First-principles data

| crystal | space group | theory | result |
|---|---|---|---|
| pyrite-type IrO$_{2}$ | - | DFT (r2SCAN) | average linear TEC at T = 1000 K 5.5 ×10⁻⁶ K⁻¹; average linear TEC at T = 1300 K 5.5 ×10⁻⁶ K⁻¹ |
| α-Si$_{3}$N$_{4}$ | - | DFT (r2SCAN) | average linear TEC at T = 1000 K 3.4 ×10⁻⁶ K⁻¹; average linear TEC at T = 1300 K 3.6 ×10⁻⁶ K⁻¹ |
| 2H-NbSe2 | P63/mmc | r2SCAN+rVV10 | average linear TEC at T = 100 K 6.6 ×10⁻⁶ K⁻¹; average linear TEC at T = 200 K 8.4 ×10⁻⁶ K⁻¹; average linear TEC at T = 300 K 8.8 ×10⁻⁶ K⁻¹; average linear TEC at T = 400 K 9.0 ×10⁻⁶ K⁻¹; average linear TEC at T = 500 K 9.0 ×10⁻⁶ K⁻¹; average linear TEC at T = 700 K 8.9 ×10⁻⁶ K⁻¹ |